Within r2SCAN meta-GGA, YPd2Pt3 (P6/mmm) is found to have a width of the hyperbolic region of 0.00 eV and an average interband contribution to Im(ε) in the 800–2500 nm range of 41.
Within r2SCAN meta-GGA, Ba5Pt2Ag (I4/mcm) is found to have a width of the hyperbolic region of 0.00 eV and an average interband contribution to Im(ε) in the 800–2500 nm range of 33.
TiNb2Pt (P42/mmc) was studied in r2SCAN meta-GGA, where its width of the hyperbolic region equals 0.00 eV and its average interband contribution to Im(ε) in the 800–2500 nm range equals 62.
Ca5Al2 (Ibam) was studied in r2SCAN meta-GGA, where its width of the hyperbolic region equals 0.00 eV and its average interband contribution to Im(ε) in the 800–2500 nm range equals 34.
Within r2SCAN meta-GGA, SrIrZn2 (Cmcm) is found to have a width of the hyperbolic region of 0.00 eV and an average interband contribution to Im(ε) in the 800–2500 nm range of 24.
Within r2SCAN meta-GGA, NiPd2Pt (C2/m) is found to have a width of the hyperbolic region of 0.00 eV and an average interband contribution to Im(ε) in the 800–2500 nm range of 63.
La2Ag4ZnGa3 (P-4m2) was studied in r2SCAN meta-GGA, where its width of the hyperbolic region equals 0.00 eV and its average interband contribution to Im(ε) in the 800–2500 nm range equals 34.
Within r2SCAN meta-GGA, Rh3CuZn4 (I4/mmm) is found to have a width of the hyperbolic region of 0.00 eV and an average interband contribution to Im(ε) in the 800–2500 nm range of 27.
Within r2SCAN meta-GGA, Ca2RuZnN (P4/mmm) is found to have a width of the hyperbolic region of 0.00 eV and an average interband contribution to Im(ε) in the 800–2500 nm range of 26.
FeAgZn2 (P4/mmm) was studied in r2SCAN meta-GGA, where its width of the hyperbolic region equals 0.00 eV and its average interband contribution to Im(ε) in the 800–2500 nm range equals 40.
Within r2SCAN meta-GGA, MoNi9In2 (P4/mmm) is found to have a width of the hyperbolic region of 0.00 eV and an average interband contribution to Im(ε) in the 800–2500 nm range of 69.
NbCoNiB2 (I-4m2) was studied in r2SCAN meta-GGA, where its width of the hyperbolic region equals 0.00 eV and its average interband contribution to Im(ε) in the 800–2500 nm range equals 35.
Mg3AuZn (Imma) was studied in r2SCAN meta-GGA, where its width of the hyperbolic region equals 0.00 eV and its average interband contribution to Im(ε) in the 800–2500 nm range equals 49.
La2RhAu3Zn4 (P-4m2) was studied in r2SCAN meta-GGA, where its width of the hyperbolic region equals 0.00 eV and its average interband contribution to Im(ε) in the 800–2500 nm range equals 48.
Within r2SCAN meta-GGA, Sr2Pd5Zn4 (Fmmm) is found to have a width of the hyperbolic region of 0.00 eV and an average interband contribution to Im(ε) in the 800–2500 nm range of 30.
La3Ag3In8 (Immm) was studied in r2SCAN meta-GGA, where its width of the hyperbolic region equals 0.00 eV and its average interband contribution to Im(ε) in the 800–2500 nm range equals 45.
Sc2Mg2Rh (I4/mmm) was studied in r2SCAN meta-GGA, where its width of the hyperbolic region equals 0.00 eV and its average interband contribution to Im(ε) in the 800–2500 nm range equals 36.
Within r2SCAN meta-GGA, ZrNiGa5 (P4/mmm) is found to have a width of the hyperbolic region of 0.00 eV and an average interband contribution to Im(ε) in the 800–2500 nm range of 33.
Within r2SCAN meta-GGA, GaSn5 (Cmmm) is found to have a width of the hyperbolic region of 0.00 eV and an average interband contribution to Im(ε) in the 800–2500 nm range of 44.
TiNb2Ir (Ama2) was studied in r2SCAN meta-GGA, where its width of the hyperbolic region equals 0.00 eV and its average interband contribution to Im(ε) in the 800–2500 nm range equals 56.
LaPd4Zn2Al (R-3m) was studied in r2SCAN meta-GGA, where its width of the hyperbolic region equals 0.00 eV and its average interband contribution to Im(ε) in the 800–2500 nm range equals 45.
LaMg2Pd4Zn (R-3m) was studied in r2SCAN meta-GGA, where its width of the hyperbolic region equals 0.00 eV and its average interband contribution to Im(ε) in the 800–2500 nm range equals 46.
Hf12In3Al (P4/mmm) was studied in r2SCAN meta-GGA, where its width of the hyperbolic region equals 0.00 eV and its average interband contribution to Im(ε) in the 800–2500 nm range equals 49.
Within r2SCAN meta-GGA, YMg2Ga2 (I4/mmm) is found to have a width of the hyperbolic region of 0.00 eV and an average interband contribution to Im(ε) in the 800–2500 nm range of 41.